First-principles data

r2SCAN+rVV10 run on hexagonal WS₂ (P6̄m2, No. 187) finished: computed volume deformation potential of the minimum direct band gap = -0.76 eV, modulus of hydrostatic compression = 36.5 GPa [experiment: WS2 (P63/mmc): bulk modulus 61 GPa]
DFT-r2SCAN run on AuCrSnS3 (Cmcm) finished: computed volume deformation potential of the minimum direct band gap = 0.06 eV, logarithmic derivative of the magnetic moment with respect to volume = 0.40, modulus of hydrostatic compression = 60.5 GPa
DFT-r2SCAN run on Ba4Nb2O9 (P63/m) finished: computed volume deformation potential of the minimum direct band gap = -0.98 eV, modulus of hydrostatic compression = 79.9 GPa
r2SCAN+rVV10 run on MoS2 (P-6m2) finished: computed volume deformation potential of the minimum direct band gap = -0.63 eV, modulus of hydrostatic compression = 36.1 GPa [experiment: MoS2 (P63/mmc): bulk modulus 53.4 GPa]
r2SCAN+U run on Sr3Ga8Ti3O20 (P-1) finished: computed volume deformation potential of the minimum direct band gap = -0.78 eV, logarithmic derivative of the magnetic moment with respect to volume = 0.08, modulus of hydrostatic compression = 88.7 GPa
DFT-r2SCAN run on monoclinic KHoP₄O₁₂ (C2/c, No. 15) (remark: 4f levels left out) finished: computed volume deformation potential of the minimum direct band gap = -4.61 eV, modulus of hydrostatic compression = 38.3 GPa
r2SCAN+U run on cubic Sr₂FeAsO₆ (Fm3̄m, No. 225) finished: computed volume deformation potential of the minimum direct band gap = -4.23 eV, logarithmic derivative of the magnetic moment with respect to volume = 0.00, modulus of hydrostatic compression = 177 GPa